We ran EAM (force field) on PtCu3 (Pm-3m) and found that its volume of the unit cell is 47.19 Å³ and its number of formula units Z is 1.
We ran MS2 on zinc-blende scandium mononitride and found that its unit cell volume (Z = 4) is 117.3 Å³.
We ran r²SCAN on Cs3Lu2Cl9 (P-3m1) and found that its unit cell volume is 447.9 Å³ and its number of atoms in the cell is 14.
When cubic PbTiO3 (Pm-3m) is calculated with vdW-DF3-opt1, the volume of the unit cell (5 atoms) is 60.54 Å³.
We ran r²SCAN on Sr2LuPt7P3 (I-4m2) and found that its unit cell volume (26 atoms) is 468.3 Å³.
When rhombohedral SrMgCuZn (R3m) is calculated with GGA-PBEsol, the cell volume V (hexagonal axes) is 281.6 Å³ and the number of atoms in the cell is 12.
When tetragonal LiZnNiF₆ (P4₂nm) is calculated with r2SCAN+U, the cell volume V (18 atoms) is 188.1 Å³ and the volume per atom is 10.45 Å³.
When rhombohedral Ti₂GaO (R3m) is calculated with MACE-MPA-0 (machine-learned potential), the unit cell volume (hexagonal axes) is 154.0 Å³ and the number of atoms in the cell is 12.
When monoclinic InGaSe₃ (C2/m) is calculated with r2SCAN+D3(BJ), the unit cell volume is 529.8 Å³ and the number of atoms in the cell is 20.
When B1 magnesia is calculated with CHGNet 0.3.0 (machine-learned potential), the conventional cell volume (Z = 4) is 77.13 Å³.
We ran GGA-PBEsol on monoclinic InGaB₃Sb₅ (Cm) and found that its volume of the conventional unit cell is 447.3 Å³ and its number of atoms in the cell is 20.
When hexagonal KBaSb (P6₃/mmc) is calculated with r²SCAN, the unit cell volume (6 atoms) is 234.7 Å³.